Mg₃Zn₈Sn in P3m1 by r2SCAN → total DOS at the Fermi energy calculated with SOC 0.24 per eV per atom